Li2TeO3 in C2/c, holes / r2SCAN + spin-orbit coupling / Seebeck coefficient at 300 K (doping 1e+18 per cm³) 692 μV/K / Seebeck coefficient at 300 K (doping 1e+19 per cm³) 494 μV/K / Seebeck coefficient at 300 K (doping 1e+20 per cm³) 298 μV/K / Seebeck coefficient at 300 K (doping 1e+21 per cm³) 121 μV/K
orthorhombic CaMgB14 in Imma, B vacancy (V_B), site 8h at 0 0.14 0.38 / r2SCAN with HSE06 band edges / unpaired electrons (charge +3) 0.00 / unpaired electrons (charge +2) 1 / unpaired electrons (charge +1) 2 / unpaired electrons (charge -2) 1
AlAsSb (Sb content 31.25%)–AlGaP (Al content 93.75%) heterointerface, (110) orientation, at the in-plane lattice constant of GaAs / HSE06 + spin-orbit coupling / electron barrier from the first layer into the second -0.0499 eV / hole barrier from the first layer into the second 0.943 eV / calculated first layer's gap 1.14 eV / calculated second layer's gap 2.03 eV
monoclinic Ac5U2S12 in C2/m / hybrid DFT (HSE06) / calculated band gap 0.33 eV
tetragonal BaLaNiRuO6 in I-4 / mBEEF / largest spin moment on one atom 2.061 μB
PrZn3WN5 in P21 / DFT (r2SCAN) / formation energy -0.55 eV per atom
tetragonal Ag2ZnHfTe4 in I-42m / DFT-PBEsol / bulk modulus 49 GPa
CuAu-ordered GaSb0.5As0.5, at 300 K / r2SCAN+rVV10 / lattice thermal conductivity (a) 28 W/(m K) / lattice thermal conductivity (b) 28 W/(m K) / lattice thermal conductivity (c) 24 W/(m K)
triclinic Ca4PrTb3Al4Te16 in P1 / r2SCAN+rVV10 / volume 35.4 Å³ per atom
trigonal RaMnWO6 in P312, at 6 GPa / HSE06+BSE / binding energy of the lowest direct exciton 1.402 eV / energy of the lowest bright exciton 2.254 eV
monoclinic Cs2UCl2F4 in C2/m / r2SCAN+U / quadrupole coupling size (Cl) 7.78 MHz / highest NQR line (Cl) 3.93 MHz / field gradient Vzz (F) 2.26 ×10²¹ V/m² / field gradient's asymmetry (F) 0.70
hexagonal Ti(10-10) with a cubic FeRh(100) overlayer / r2SCAN+rVV10 / work of separation 5.56 J/m² / shortest distance across 2.38 Å / contact potential 0.356 eV
trigonal ZnFeIrO6 in P-31c / r2SCAN+U / electrons per atom (filled shells, O 2p) 4.9 / band centre from the valence band top (filled shells, O 2p) -3.54 eV
La3InC in Pm-3m / DFT (r2SCAN) / formation energy -0.46 eV per atom
tetragonal YLuNBi in P4/nmm / DFT-PBEsol / density of states within about 0.4 eV of the Fermi level 0.132 states/eV per atom / energy of mixing from Y2NBi and Lu2NBi in the P4/nmm structure 31.60 meV/atom
monoclinic YFeIn in C2/m / DFT-PBEsol / net magnetic moment 0.15 μB per atom
tetragonal KNaSmTaO5 in P4/nmm, (100) facet, 5.7 Å film / hybrid DFT (HSE06) / largest spin moment on one atom 4.866 μB
tetragonal CuZn2InS4 in I-42m, on the lattice of CuZn2GaS4 / MN15 / calculated band gap 3.88 eV
monoclinic Zr4N5 in C2/m / DFT (r2SCAN) / electron phonon coupling lambda 0.67 / three lowest branches share of lambda 18 % / superconducting temperature 8.0 K / superconducting temperature anisotropic 9.4 K / superconducting temperature by McMillan's formula 9.1 K / superconducting temperature by Allen and Dynes formula 9.4 K
BaRh2B2 in I4/mmm / r2SCAN + spin-orbit coupling (remark: The undoped crystal's own electrons and holes change the coefficient by 10 μV/K or more up to 10²¹ per cm³ at 300 K, up to 10²¹ at 600 K and up to 10²¹ at 900 K, and the second set's often at heavier doping and lower temperature too. Those values hang on the overlap, and on giving electrons and holes the same relaxation time. r2SCAN can close a real gap) / undoped Seebeck coefficient (a, 300 K) 20 μV/K / undoped Seebeck coefficient (a, 600 K) 28 μV/K / undoped Seebeck coefficient (a, 900 K) 30 μV/K / undoped Seebeck coefficient (c, 300 K) -12 μV/K / undoped Seebeck coefficient (c, 600 K) -27 μV/K / undoped Seebeck coefficient (c, 900 K) -43 μV/K
tetragonal Zr2MoAg in P4/mmm / MS-PBEl / density of states within about 0.2 eV of the Fermi level 0.832 states/eV per atom / mean Fermi velocity 3.892 10⁵ m/s
GaSb in Fm-3m / PET-MAD-S 1.6 (machine-learned potential) / longitudinal speed of sound in a polycrystal 3.548 km/s / transverse speed of sound in a polycrystal 1.826 km/s / elastic Debye temperature 212.2 K [lab value: GaSb (F-43m): longitudinal speed of sound 4.26 km/s (298 K), transverse speed of sound 2.52 km/s; GaSb (zincblende, F-43m): Debye temperature 266 K (300 K)]
rhombohedral Y6SeO12 in R-3, interstitial Li (Li_i), in equilibrium with the phases into which the crystal would decompose / r2SCAN with HSE06 band edges (remark: further charges may be stable) / formation energy with Fermi level in mid gap 1.37 eV
Ba8SrMg2 in C2/m, (40-3) surface, ending in Ba2Mg over 2 Ba / DFT (r2SCAN) / work function 2.46 eV
orthorhombic Ag2AlSn3Ge3 in Imma / DFT (r2SCAN) / volume 25.1 Å³ per atom
Cd2ZnSnF8 in Cmmm / r2SCAN shifted to the HSE06 gap / refractive index at 589 nm (along a) 1.72 / refractive index at 589 nm (along b) 1.72 / refractive index at 589 nm (along c) 1.73
La2Rh2SiGeN2 in Imma, at 5 GPa / DFT (r2SCAN) / longest distance from Si to its first shell of neighbours 1.756 Å / change in volume -3.073 %
ZrCoNi in Imma, (013) surface / DFT (r2SCAN) / surface energy 2.23 J/m²
ZrVW in Imma / DFT (r2SCAN) / electrons per atom (filled shells, Zr 4d) 3.0 / band centre from the Fermi level (filled shells, Zr 4d) -1.32 eV / electrons per atom (filled shells, V 3d) 3.9 / band centre from the Fermi level (filled shells, V 3d) -1.16 eV / electrons per atom (filled shells, W 5d) 5.1 / band centre from the Fermi level (filled shells, W 5d) -1.86 eV
FeNi3 in R-3m / DFT (r2SCAN) / permittivity at 633 nm (ε1) -9.5 / permittivity at 633 nm (ε2) 23
trigonal InSiO3 in P-31m, hole trapped by its own lattice distortion / DFT (r2SCAN) / trapping energy 0.32 eV / level above valence band 1.31 eV / distortion energy 0.99 eV
cubic PtGe in P2_13 / DFT-PBEsol / lowest optical phonon at the zone centre (negative if imaginary) 39.35 cm⁻¹